{"compound": "Bi3 O8 Re1", "space_group": "Ia-3, cubic", "method": "hybrid DFT (HSE06)", "net moment [μB per formula unit]": 0.00}
{"compound": "Co5 Hf4 Zr1", "space_group": "P4/mmm, tetragonal", "method": "hybrid DFT (HSE06)", "remark": "doubtful", "net moment [μB per formula unit]": 4.87}
{"compound": "F4 In1 V1", "space_group": "C2/c, monoclinic", "method": "r2SCAN+U", "net moment [μB per formula unit]": 0.00}
{"compound": "Co1 Ga5 U1", "space_group": "P4/mmm, tetragonal", "method": "DFT (r2SCAN)", "net moment [μB per formula unit]": 0.00}